Simulation summary

compound & symmetry & case & method & remark & result & experiment \\
\hline
Lu2Ti4O11 & C2/c, monoclinic & interstitial O & HSE06 & further charges may be stable & (4+/2+) defect level above the top of the valence band 1.03 eV; (4+/2+) defect level below the bottom of the conduction band 3.78 eV; (2+/0) defect level above the top of the valence band 1.13 eV; (2+/0) defect level below the bottom of the conduction band 3.68 eV; (0/2-) defect level above the top of the valence band 2.87 eV; (0/2-) defect level below the bottom of the conduction band 1.94 eV & - \\
TiRu4Ga3 & I4/mmm, tetragonal & - & r2SCAN & metallic, and in good metals electrons carry most of the heat & Pugh's ratio B/G 2.13; longitudinal sound velocity 6.10 km s⁻¹; transverse elastic wave velocity vt 3.28 km s⁻¹; average speed of sound 3.66 km s⁻¹; Debye temperature 455 K; minimal lattice thermal conductivity (k_min) 1.2 W/m·K & - \\
InSnSb & F-43m, cubic & fixed AgSnSb cell & r2SCAN & - & wavenumber of the lowest-lying optical phonon at the Brillouin zone centre (negative if imaginary) 114.0 cm^-1 & - \\
Nb & Im-3m & - & r2SCAN & - & shear modulus (isotropic average) 22.6 GPa; polycrystalline Young's modulus E 65.0 GPa; isotropic transverse contraction ratio 0.438; C11 251 GPa; C12 139 GPa; C13 139 GPa & shear modulus 37.7 GPa, Young's modulus 104.9 GPa (bcc, polycrystal, 298 K), Poisson's ratio 0.4 (bcc, 298 K), C11 246 GPa (single crystal, 298 K, adiabatic), C12 134 GPa (cubic, single crystal, 298 K) \\
La2FeTe4 & P2_1, monoclinic & - & r2SCAN+rVV10 & - & net magnetization 0.00 μB per atom & - \\
ordered Hf0.75Zr0.25O2 & I-42m, tetragonal & - & r2SCAN & - & ordinary index of refraction no (E ⊥ c) 2.232; n (E ∥ c) 2.117 & - \\
CuInO3 & R3m & (11-20) surface, 6.8 Å film & PBEsol & - & surface electron affinity χ 5.62 eV & - \\
SrAg4P2 & R-3m, rhombohedral & - & HSE06 & - & atomic volume 20.0 Å³/atom & - \\
dihafnium nitride (Hf2N) & R-3m, rhombohedral & - & r2SCAN & - & Hf 5d contribution to N(EF) in states per eV per Hf atom 0.57; N 2p contribution to N(EF) in states per eV per N atom 0.10 & - \\
Lu3GaAlN5 & I4mm, tetragonal & fixed Sc3GaAlN5 cell & PET-OMat-S (machine-learned potential) & without LO-TO splitting & ω_max(Γ) 837 cm^-1 & - \\
costibite cobalt antimony sulfide & Pmn2_1, orthorhombic & - & HSE06 with spin–orbit coupling & - & undoped c-axis Seebeck coefficient at 300 K 146 μV/K; undoped c-axis Seebeck coefficient at 600 K 77 μV/K; undoped c-axis Seebeck coefficient at 900 K 44 μV/K & - \\
BaNi2Al9 & P6/mmm, hexagonal & - & r2SCAN & - & Ba root mean square displacement (1D RMSD) at 298 K 0.106 Å; Ni root mean square displacement (1D RMSD) at 298 K 0.070 Å; Al root mean square displacement (1D RMSD) at 298 K 0.091 Å & - \\